Simulation summary

GaAgNi₂ (P4/mmm, No. 123)
functional: r2SCAN meta-GGA
energy above the convex hull: 198 meV atom⁻¹
cohesive energy: 3.81 eV/atom
density of states at the Fermi level: 0.25 per eV per atom
bare Sommerfeld coefficient: 2.40 mJ/(mol K²)
ρ_calc: 9.56 g/cc

InPd₄Au (Cmmm, No. 65)
functional: PBEsol+DMFT
electronic specific heat coefficient Cel/T: 3.432 mJ/(mol K²)

Sc₂Sr₃O₆ (I4/mmm, No. 139)
functional: self-consistent phonons (a learned potential corrected by r2SCAN, on DFT's structure as the potential relaxed it when warm)
minimum T with no imaginary phonon modes (SCPH + r²SCAN-corrected MLIP): 200 K
anharmonicity score at 300 K for classical nuclei from SCPH with an r²SCAN-corrected ML potential: 0.24
static frequency of the softest cell-doubling mode at 300 K (SCPH, r2SCAN-corrected potential): 27 cm-1
static SCPH frequency of the lowest zone-center optical mode at 300 K using an r2SCAN-corrected MLIP: 76 cm-1
static frequency of the softest supercell mode at 300 K from SCPH with an r2SCAN-corrected MLIP: 27 cm-1
SCPH phonon entropy Sph(300 K) from an ML potential with an r²SCAN correction: 265 J/(mol K)

Mn2Fe3Sn(PO4)6 (P1)
functional: r2SCAN+U
energy above the convex hull: 30 meV atom⁻¹
density of states at the Fermi level: 0.16 per eV per atom
bare Sommerfeld coefficient: 13.7 mJ/(mol K²)
ρ_calc: 3.61 g/cc
formation energy per atom including spin-orbit coupling: -2.240 eV/atom

Y₄GeCBi (Cmcm, No. 63)
functional: r2SCAN meta-GGA
energy above the convex hull: 30 meV atom⁻¹
cohesive energy: 5.12 eV/atom
density of states at the Fermi level: 0.55 per eV per atom
bare Sommerfeld coefficient: 9.03 mJ/(mol K²)
ρ_calc: 6.10 g/cc
formation energy per atom including spin-orbit coupling: -0.790 eV/atom

UAm6O12 (R-3)
functional: r2SCAN meta-GGA
energy above the convex hull: 0.0 meV atom⁻¹
cohesive energy: 6.17 eV/atom
density of states at the Fermi level: 0.49 per eV per atom
bare Sommerfeld coefficient: 21.7 mJ/(mol K²)
ρ_calc: 10.9 g/cc
formation energy per atom including spin-orbit coupling: -3.431 eV/atom

Ga₃Au₄Sr₂Sb (P4̄m2, No. 115)
functional: r2SCAN meta-GGA
energy above the convex hull: 63 meV atom⁻¹
cohesive energy: 3.45 eV/atom
density of states at the Fermi level: 0.43 per eV per atom
bare Sommerfeld coefficient: 10.1 mJ/(mol K²)
ρ_calc: 9.54 g/cc
formation energy per atom including spin-orbit coupling: -0.626 eV/atom

Cr₂SrB₆ (Immm, No. 71)
functional: r2SCAN meta-GGA
energy above the convex hull: 86 meV atom⁻¹
cohesive energy: 5.48 eV/atom
density of states at the Fermi level: 0.34 per eV per atom
bare Sommerfeld coefficient: 7.20 mJ/(mol K²)
ρ_calc: 4.90 g/cc

amorphous Al₀.₅₅La₀.₂₃Mg₀.₂₂O₁.₂₅N₀.₀₉
functional: r2SCAN+rVV10
remark: a learned potential made the glass
phonon entropy at 300 K: 2.06 k_B per atom
zero-point energy: 77.9 meV atom⁻¹

3R-Nb₂CS₂, -1.6% [112̄0] uniaxial strain
functional: PBEsol+DMFT
electronic specific heat coefficient Cel/T: 3.595 mJ/(mol K²)

strontium fluorapatite (Sr₅(PO₄)₃F)
functional: r2SCAN meta-GGA
constant-volume heat capacity (Cv, 50 K): 84 J/(mol K)
constant-volume heat capacity (Cv, 100 K): 195 J/(mol K)
constant-volume heat capacity (Cv, 200 K): 311 J/(mol K)
constant-volume heat capacity (Cv, 298 K): 376 J/(mol K)
constant-volume heat capacity (Cv, 600 K): 466 J/(mol K)
constant-volume heat capacity (Cv, 1000 K): 500 J/(mol K)

CaY2ZrO6 (R3)
functional: r2SCAN meta-GGA
vibrational contribution to the entropy at 50 K: 10 J/(mol K)
vibrational contribution to the entropy at 100 K: 43 J/(mol K)
vibrational contribution to the entropy at 200 K: 126 J/(mol K)
vibrational contribution to the entropy at 298 K: 198 J/(mol K)
vibrational contribution to the entropy at 600 K: 352 J/(mol K)
vibrational contribution to the entropy at 1000 K: 475 J/(mol K)